{"formula": "CrLuO₆Po", "sg": "P-31c", "xc": "DFT (r2SCAN)", "Curie–Weiss temperature [K]": -522}
{"formula": "LuCu6O8", "sg": "Fm-3m", "xc": "DFT (r2SCAN)", "Curie–Weiss temperature [K]": -140}
{"formula": "C₁₈H₁₈Cu₃N₁₈Na₂O₆", "sg": "P-1", "xc": "r2SCAN+rVV10", "Curie–Weiss temperature [K]": 27}
{"formula": "Co₆Nb₄Ta₃", "sg": "R-3m", "xc": "DFT (r2SCAN)", "Curie–Weiss temperature [K]": -125}
{"formula": "Cr₄MoPt", "sg": "F-43m", "xc": "DFT (r2SCAN)", "remark": "The state that began with all its spins parallel has lost its moments, and lies 5.5 meV per spin above this order in r2SCAN, which is far less than parallel spins do in the model. So its spins don't follow the model, and none of these values can be relied on", "Curie–Weiss temperature [K]": -573}
{"formula": "Ca₂N₂Pt", "sg": "I4/mmm", "xc": "DFT (r2SCAN)", "Curie–Weiss temperature [K]": -551}
{"formula": "Cl₈CrNa₅", "sg": "Cmmm", "xc": "r2SCAN+U+rVV10", "Curie–Weiss temperature [K]": 0.084}
{"formula": "CaMn₄O₆", "sg": "P2₁", "xc": "r2SCAN+U", "Curie–Weiss temperature [K]": -81}